Computed values

Task: estimate the DFT (PBEsol) result for Ni2ZrMg (Immm).
Answer: unit-cell volume (8 atoms) 117.7 Å³

Q: What does AM05 give for Cu6MoTi (Pmm2)?
A: The unit-cell volume is 97.94 Å³ and the number of atoms in the cell is 8.

Task: estimate the vdW-DF2 result for SiO2 (Pna21).
Answer: unit-cell volume (12 atoms) 168.7 Å³ and volume per atom 14.06 Å³

Q: What does r2SCAN meta-GGA give for hexagonal CoBaO3?
A: The unit-cell volume (Z = 2) is 130.4 Å³.

Task: estimate the r2SCAN meta-GGA result for Cs6MgTl6Ge6 (R-3).
Answer: unit-cell volume (hexagonal axes, 57 atoms) 2302 Å³

Task: estimate the DFT (PBE) result for Al3Pd2Gd (P6/mmm).
Answer: unit-cell volume (Z = 1) 107.8 Å³

Q: What does r2SCAN meta-GGA give for AlGaIn4As6 (P3m1)?
A: The unit-cell volume (Z = 1) is 318.7 Å³.

Q: What does r2SCAN+rVV10 give for MnLi2N2 (I-4)?
A: The unit-cell volume (Z = 4) is 213.8 Å³.

Q: What does r2SCAN+U+rVV10 give for RbBaFe2Cl8 (C2/m)?
A: The unit-cell volume is 725.3 Å³, the number of formula units Z is 2 and the volume per atom is 30.22 Å³.

Q: What does DFT (PBE) give for TaNaN2 (R-3m)?
A: The unit-cell volume (hexagonal axes, 12 atoms) is 145.9 Å³.

Q: What does DFT (PBEsol) give for HfNb3C3Si (R3m)?
A: The unit-cell volume (hexagonal axes, 24 atoms) is 306.4 Å³.

Q: What does r2SCAN+rVV10 give for Na2Al2O7B2 (Cm)?
A: The unit-cell volume (Z = 2) is 308.1 Å³.

Q: What does optB88-vdW give for NaSb (P21/c)?
A: The unit-cell volume (Z = 8) is 480.6 Å³.

Q: What does vdW-DF-C09 give for CrFCl2 (Immm)?
A: The unit-cell volume (Z = 2) is 140.1 Å³.

Task: estimate the r2SCAN meta-GGA result for Rb2ZnC2O6 (C2/m).
Answer: unit-cell volume (22 atoms) 338.4 Å³

Q: What does MACE-MPA-0 (machine-learned potential) give for InCuO2 (P3m1)?
A: The unit-cell volume (Z = 1) is 58.00 Å³.

Q: What does PET-OMAD-S (machine-learned potential) give for PdSe2 (Pa-3)?
A: The unit-cell volume is 232.7 Å³, the number of formula units Z is 4 and the volume per atom is 19.39 Å³.

Q: What does r2SCAN meta-GGA give for Al6RhIr (C2/m)?
A: The unit-cell volume is 486.8 Å³, the number of atoms in the cell is 32 and the volume per atom is 15.21 Å³.

Task: estimate the r2SCAN+rVV10 result for MgCN2 (R-3m).
Answer: unit-cell volume (hexagonal axes) 128.3 Å³ and number of formula units Z 3

Q: What does DFT (PBE) give for Ti4C3N (Pm-3m)?
A: The unit-cell volume is 80.00 Å³ and the number of atoms in the cell is 8.

Task: estimate the r2SCAN+rVV10 result for NbAlInSe5 (P-1).
Answer: unit-cell volume 388.6 Å³ and number of atoms in the cell 16

Task: estimate the DFT (PBEsol) result for Ag4Mg5In (P4/mmm).
Answer: unit-cell volume 186.7 Å³ and number of atoms in the cell 10

Task: estimate the PET-OMat-S (machine-learned potential) result for Ni3Ag2Ga (Cmmm).
Answer: unit-cell volume 162.6 Å³ and number of atoms in the cell 12

Task: estimate the DFT (PBE) result for ZnLi6O4 (P42/nmc).
Answer: unit-cell volume 201.9 Å³, number of atoms in the cell 22 and volume per atom 9.178 Å³

Task: estimate the HSE06+D3(BJ) result for CdTe (R-3m).
Answer: unit-cell volume (hexagonal axes) 366.9 Å³ and number of atoms in the cell 12

Q: What does r2SCAN+rVV10 give for InAsSe (Pbam)?
A: The unit-cell volume (24 atoms) is 647.5 Å³ and the volume per atom is 26.98 Å³.

Task: estimate the PET-OMat-S (machine-learned potential) result for Sc2TeSe (P63/mmc).
Answer: unit-cell volume 182.3 Å³ and number of formula units Z 2

Task: estimate the MACE-MPA-0 (machine-learned potential) result for LaTaN2O (Fmm2).
Answer: unit-cell volume 535.2 Å³ and number of atoms in the cell 40

Task: estimate the DFT (PBEsol) result for SnGeSi4 (Imm2).
Answer: unit-cell volume (12 atoms) 271.0 Å³

Task: estimate the r2SCAN meta-GGA result for Co8Fe14TiZr6 (Fm-3m).
Answer: unit-cell volume 1595 Å³ and number of formula units Z 4

Task: estimate the r2SCAN+SOC result for GaNb2 (P-62m).
Answer: unit-cell volume 155.5 Å³ and number of formula units Z 3

Q: What does r2SCAN meta-GGA give for Sn2InBiO8 (Immm)?
A: The unit-cell volume (Z = 2) is 305.5 Å³.